Computed values

DFT-r2SCAN predicts that stibnite Sb2S3 [Pnma] has an isotropic modulus of elasticity E of 32.6 GPa, an orientation-averaged Poisson's ratio of 0.253, an elastic modulus C$_{11}$ of 21.8 GPa, an elastic modulus C$_{12}$ of 13.3 GPa, an elastic modulus C$_{13}$ of 9.5 GPa and an elastic modulus C$_{33}$ of 33.5 GPa.

DFT-r2SCAN predicts that monoclinic Ir5 Ni1 [Cm, #8] has a Fermi-level DOS projected onto Ni 3d orbitals (per eV per Ni atom) of 1.23 and a Fermi-level DOS projected onto Ir 5d orbitals (per eV per Ir atom) of 1.05.

DFT-r2SCAN predicts that the (001) surface of LaPdSn2 [Cmcm] (ending in LaPdSn2 over LaPdSn2) has a vacuum work function of 3.99 eV.

r2SCAN+rVV10 predicts that orthorhombic Cs$_2$S$_3$ (110) grown on monoclinic HfO$_2$ (10$\bar{1}$) has a work of separation W$_{sep}$ of 0.56 J/m2, a shortest interfacial contact distance of 2.60 Å and an interfacial dipole of -0.98 eV.

DFT-r2SCAN predicts that Sr2Pd4InSn [P-3m1] has a bulk modulus B of 54 GPa.

r2SCAN+rVV10 gives orthorhombic Ag1 Cd2 Y1 [Cmcm, #63] a bulk modulus B of 73 GPa.

r2SCAN+rVV10 predicts that Mg4Se3S [Pmn21] has a Mg-projected mean phonon frequency of 252 cm-1, a Se-projected mean phonon frequency of 136 cm-1 and a S-projected mean phonon frequency of 236 cm-1.

DFT-r2SCAN gives interstitial Mo diffusion in α-quartz germanium(IV) oxide [P3$_1$21, #152] (doubly positive, unpaired electrons: 2) a migration barrier along [0 0 1] of 1.26 eV and a 3D migration energy E$_m$ (upper bound) of 1.37 eV.

DFT-HSE06 gives rhombohedral Bi4 Co1 Rh3 S4 [R3, #146] a mass density of 9.784 g/cm^3, a nearest-neighbor distance averaged over all atoms of 2.461 Å, a unit-cell edge length a of 8.606 Å, a cell length c of 10.57 Å and a Bi-site bond length averaged over the 4 nearest neighbours of 2.639 Å.

BEEF-vdW predicts that monoclinic Eu1 K1 S4 Si1 [P2$_1$, #4] has a ΔE$_f$ of -1.32 eV per atom.

r2SCAN+U gives rhombohedral Ce1 Cs2 Fe2 O6 [R$\bar{3}$m, #166] a largest sphere-integrated spin magnetisation of 3.57 μ_B.

DFT-r2SCAN predicts that monoclinic Ce1 O5 W1 [C2/c, #15] has an electron density-of-states effective mass of 5.0 mₑ, an effective conduction band density of states (300 K) of 2.8e+20 cm⁻³, a CB1–CB2 separation of 0.14 eV, a m$_h$* of 2.3 mₑ, a m$_{dh}$* of 2.5 mₑ and a 300 K effective density of valence-band states N$_V$ of 9.7e+19 cm⁻³.